Calculated properties

Formula; Space group; Method; Result
MoNiP; P-62m; r2SCAN; "field gradient Vzz (Mo) -6.62 ×10²¹ V/m²; field gradient's asymmetry (Mo) 0.71; quadrupole coupling size (Mo) 3.52 MHz; highest NQR line (Mo) 0.977 MHz; field gradient Vzz (Ni) 0.63 ×10²¹ V/m²; field gradient's asymmetry (Ni) 0.72"
Cs3KI4; #65; r²SCAN+rVV10; "field gradient Vzz (K) 0.24 ×10²¹ V/m²; field gradient's asymmetry (K) 0.39; quadrupole coupling size (K) 0.343 MHz; highest NQR line (K) 0.176 MHz"
TiNbMo; #42; r2SCAN; "field gradient Vzz (Ti) 0.92 ×10²¹ V/m²; field gradient's asymmetry (Ti) 0.78; quadrupole coupling size (Ti) 5.50 MHz; highest NQR line (Ti) 1.10 MHz; field gradient Vzz (Nb) -0.62 ×10²¹ V/m²; field gradient's asymmetry (Nb) 0.05"
TlHgVCl4; #11; r²SCAN+U+rVV10; "field gradient Vzz (Tl) -10.4 ×10²¹ V/m²; field gradient's asymmetry (Tl) 0.69; field gradient Vzz (V) -1.20 ×10²¹ V/m²; field gradient's asymmetry (V) 0.20; quadrupole coupling size (V) 1.51 MHz; highest NQR line (V) 0.323 MHz"
Mo6FeNi3N2; P21; r2SCAN; "field gradient Vzz (Fe) -2.73 ×10²¹ V/m²; field gradient's asymmetry (Fe) 0.14"
MoPt2; #63; r2SCAN; "field gradient Vzz (Mo) 4.53 ×10²¹ V/m²; field gradient's asymmetry (Mo) 0.77; quadrupole coupling size (Mo) 2.41 MHz; highest NQR line (Mo) 0.662 MHz"
Hg3MoSe2F6; #2; r²SCAN+U; "field gradient Vzz (Mo) -14.5 ×10²¹ V/m²; field gradient's asymmetry (Mo) 0.15; quadrupole coupling size (Mo) 7.72 MHz; highest NQR line (Mo) 2.30 MHz; field gradient Vzz (Se) -14.0 ×10²¹ V/m²; field gradient's asymmetry (Se) 0.62"
ZrMo; #74; r2SCAN; "field gradient Vzz (Zr) -3.03 ×10²¹ V/m²; field gradient's asymmetry (Zr) 0.51; quadrupole coupling size (Zr) 12.9 MHz; highest NQR line (Zr) 3.70 MHz; field gradient Vzz (Mo) 3.07 ×10²¹ V/m²; field gradient's asymmetry (Mo) 0.45"
TbTiSi; #129; r2SCAN; "field gradient Vzz (Ti) -0.98 ×10²¹ V/m²; field gradient's asymmetry (Ti) 0.03; quadrupole coupling size (Ti) 5.86 MHz; highest NQR line (Ti) 1.25 MHz; field gradient Vzz (Si) 0.61 ×10²¹ V/m²; field gradient's asymmetry (Si) 0.00"
EuRhIn; #62; r2SCAN; "field gradient Vzz (In) -6.51 ×10²¹ V/m²; field gradient's asymmetry (In) 0.18; quadrupole coupling size (In) 122 MHz; highest NQR line (In) 20.2 MHz"
Ti4Fe3Pt; P4/mmm; r2SCAN; "field gradient Vzz (Ti) -0.04 ×10²¹ V/m²; quadrupole coupling size (Ti) 0.245 MHz"
TiNi12Sn3; P4/mmm; r2SCAN; "field gradient Vzz (Ti) 1.03 ×10²¹ V/m²; field gradient's asymmetry (Ti) 0.00; quadrupole coupling size (Ti) 6.12 MHz; highest NQR line (Ti) 1.31 MHz"
K2NaBiCl6; P21/c; r²SCAN+rVV10; "field gradient Vzz (K) -0.79 ×10²¹ V/m²; field gradient's asymmetry (K) 0.54; quadrupole coupling size (K) 1.15 MHz; highest NQR line (K) 0.601 MHz; field gradient Vzz (Na) 0.189 ×10²¹ V/m²; field gradient's asymmetry (Na) 0.83"
ScNiRu2C; #123; r2SCAN; "field gradient Vzz (Sc) -1.49 ×10²¹ V/m²; field gradient's asymmetry (Sc) 0.00; quadrupole coupling size (Sc) 7.94 MHz; highest NQR line (Sc) 1.70 MHz; field gradient Vzz (Ni) 3.74 ×10²¹ V/m²; field gradient's asymmetry (Ni) 0.00"
Na4MgBr6; #9; r²SCAN+rVV10; "field gradient Vzz (Mg) -1.22 ×10²¹ V/m²; field gradient's asymmetry (Mg) 0.55; quadrupole coupling size (Mg) 5.86 MHz; highest NQR line (Mg) 1.67 MHz"
Sc10Ga3Te3; P-62m; r2SCAN; "field gradient Vzz (Ga) 5.79 ×10²¹ V/m²; field gradient's asymmetry (Ga) 0.39; quadrupole coupling size (Ga) 23.9 MHz; highest NQR line (Ga) 12.3 MHz; field gradient Vzz (Te) 5.44 ×10²¹ V/m²; field gradient's asymmetry (Te) 0.49"
SrCa5Mg4; #123; r2SCAN; "field gradient Vzz (Sr) -1.56 ×10²¹ V/m²; field gradient's asymmetry (Sr) 0.00; quadrupole coupling size (Sr) 11.5 MHz; highest NQR line (Sr) 1.92 MHz"
Cs2BiSb2; Fmmm; r²SCAN+rVV10; "field gradient Vzz (Bi) -73.5 ×10²¹ V/m²; field gradient's asymmetry (Bi) 0.25; quadrupole coupling size (Bi) 750 MHz; highest NQR line (Bi) 124 MHz; field gradient Vzz (Sb) -29.6 ×10²¹ V/m²; field gradient's asymmetry (Sb) 0.48"
La3ZnN; #62; r²SCAN+rVV10; "field gradient Vzz (Zn) -1.20 ×10²¹ V/m²; field gradient's asymmetry (Zn) 0.96; quadrupole coupling size (Zn) 3.53 MHz; highest NQR line (Zn) 0.940 MHz; field gradient Vzz (N) -0.58 ×10²¹ V/m²; field gradient's asymmetry (N) 0.65"
Ba2AgO2Cl; R-3m; r²SCAN+rVV10; "field gradient Vzz (Ag) -24.4 ×10²¹ V/m²; field gradient's asymmetry (Ag) 0.00; field gradient Vzz (Ba) 15.9 ×10²¹ V/m²; field gradient's asymmetry (Ba) 0.00; quadrupole coupling size (Ba) 90.9 MHz; highest NQR line (Ba) 45.4 MHz"
Ca2MnWO6; #146; r²SCAN+U; "field gradient Vzz (Mn) 1.96 ×10²¹ V/m²; field gradient's asymmetry (Mn) 0.00; quadrupole coupling size (Mn) 15.6 MHz; highest NQR line (Mn) 4.69 MHz; field gradient Vzz (W) 5.02 ×10²¹ V/m²; field gradient's asymmetry (W) 0.01"
ZnIn2VO6; P1; r²SCAN+U; "field gradient Vzz (Zn) 6.65 ×10²¹ V/m²; field gradient's asymmetry (Zn) 0.03; quadrupole coupling size (Zn) 19.6 MHz; highest NQR line (Zn) 5.88 MHz; field gradient Vzz (V) 6.88 ×10²¹ V/m²; field gradient's asymmetry (V) 0.25"
BiCrO3; Pnma; r²SCAN+U; "field gradient Vzz (Bi) -13.7 ×10²¹ V/m²; field gradient's asymmetry (Bi) 0.06; quadrupole coupling size (Bi) 140 MHz; highest NQR line (Bi) 23.3 MHz; field gradient Vzz (Cr) 0.23 ×10²¹ V/m²; field gradient's asymmetry (Cr) 0.39"
YZnInSe3; Cmcm; r²SCAN+rVV10; "field gradient Vzz (In) 1.26 ×10²¹ V/m²; field gradient's asymmetry (In) 0.89; quadrupole coupling size (In) 23.6 MHz; highest NQR line (In) 3.67 MHz"
La4SnBiN; Cmcm; r²SCAN+rVV10; "field gradient Vzz (N) 2.71 ×10²¹ V/m²; field gradient's asymmetry (N) 0.08; quadrupole coupling size (N) 1.34 MHz; highest NQR line (N) 1.03 MHz"
C16H8Cl3Cu2N4S4Se4; #2; r²SCAN+rVV10; "field gradient Vzz (Cu) -4.15 ×10²¹ V/m²; field gradient's asymmetry (Cu) 0.47; quadrupole coupling size (Cu) 22.1 MHz; highest NQR line (Cu) 11.4 MHz"
NdZnAsO; #129; r2SCAN; "field gradient Vzz (Zn) -0.82 ×10²¹ V/m²; field gradient's asymmetry (Zn) 0.00; quadrupole coupling size (Zn) 2.41 MHz; highest NQR line (Zn) 0.722 MHz; field gradient Vzz (As) -0.077 ×10²¹ V/m²; field gradient's asymmetry (As) 0.00"
LiMn2(PO4)2·2H2O; P1; r²SCAN+U; "field gradient Vzz (Li) -0.138 ×10²¹ V/m²; field gradient's asymmetry (Li) 0.56; quadrupole coupling size (Li) 0.133 MHz; highest NQR line (Li) 0.070 MHz"
La2ZnRuO6; R-3; r2SCAN; "field gradient Vzz (O) 6.54 ×10²¹ V/m²; field gradient's asymmetry (O) 0.17; quadrupole coupling size (O) 4.05 MHz; highest NQR line (O) 1.21 MHz"
Ta2NiPt; #99; r2SCAN; "field gradient Vzz (Ni) -3.11 ×10²¹ V/m²; field gradient's asymmetry (Ni) 0.00; quadrupole coupling size (Ni) 12.2 MHz; highest NQR line (Ni) 6.09 MHz"
SrZnUO5; #15; r2SCAN; "field gradient Vzz (Sr) 12.8 ×10²¹ V/m²; field gradient's asymmetry (Sr) 0.27; quadrupole coupling size (Sr) 94.5 MHz; highest NQR line (Sr) 15.7 MHz; field gradient Vzz (Zn) 3.89 ×10²¹ V/m²; field gradient's asymmetry (Zn) 0.10"
LiTl2CuTe2; #72; r²SCAN+rVV10; "field gradient Vzz (Cu) -0.33 ×10²¹ V/m²; field gradient's asymmetry (Cu) 0.27; quadrupole coupling size (Cu) 1.76 MHz; highest NQR line (Cu) 0.891 MHz; field gradient Vzz (Te) -8.97 ×10²¹ V/m²; field gradient's asymmetry (Te) 0.47"